LaSiTe3 (P21/c) by r²SCAN => net moment 0.00 μB/formula unit
zinc orthogermanate (#148) by HSE => total spin moment 0.00 μB/formula unit
CoIr2Al3 (#123) by r²SCAN (remark: the magnetic order is undecided) => total magnetization 0.00 μB per formula unit
MgIn2N2 (P63/mmc) by r²SCAN => net moment per formula unit 0.00 μB
Ca3AlN3 (#14) by r²SCAN => magnetic moment 0.00 μB/formula unit
Ag3TeCl (R3) by r2SCAN+rVV10 => net moment per formula unit 0.00 μB
Mg3Al2Se6 (R-3m) by HSE => magnetic moment 0.00 μB/formula unit
Ba2MoN2 (#148) by r²SCAN => magnetic moment per formula unit 0.00 μB
Ag2HgSnTeSe3 (Cm) by r²SCAN => total spin moment 0.00 μB/formula unit
CoRu3 (#194) by DFT-LDA => magnetic moment per formula unit 0.00 μB
Zr4C3 (C2/m) by r²SCAN => total magnetic moment 0.00 μB/formula unit
Ti2MnTe6 (#12) by HISS => magnetic moment 3.54 μB/formula unit